{"compound": "orthorhombic Ca2MgRh2", "space_group": "Immm, no. 71", "method": "PBEsol+DMFT", "electronic specific heat coefficient Cel/T [mJ/(mol K²)]": 4.700}
{"compound": "CoNiSnSb", "space_group": "Pmma", "method": "PBEsol+DMFT", "electronic specific heat coefficient Cel/T [mJ/(mol K²)]": 6.088}
{"compound": "Cu3Au-type VIr3", "method": "PBEsol+DMFT", "electronic specific heat coefficient Cel/T [mJ/(mol K²)]": 5.552}
{"compound": "tetragonal ZrTiN2", "space_group": "P4/mmm, no. 123", "method": "PBEsol+DMFT", "electronic specific heat coefficient Cel/T [mJ/(mol K²)]": 4.740}
{"compound": "tetragonal RhCu2Ga", "space_group": "P4/mmm, no. 123", "system": "+1% uniaxial strain parallel to [110]", "method": "PBEsol+DMFT", "electronic specific heat coefficient Cel/T [mJ/(mol K²)]": 2.160}
{"compound": "tetragonal Sr3V2Se7", "space_group": "I4/mmm, no. 139", "method": "PBEsol+DMFT", "electronic specific heat coefficient Cel/T [mJ/(mol K²)]": 86.78}
{"compound": "MgTi3C", "space_group": "Pm-3m", "method": "PBEsol+DMFT", "electronic specific heat coefficient Cel/T [mJ/(mol K²)]": 8.610}
{"compound": "trigonal Co4Al3Ni3", "space_group": "P3m1, no. 156", "method": "PBEsol+DMFT", "electronic specific heat coefficient Cel/T [mJ/(mol K²)]": 79.31}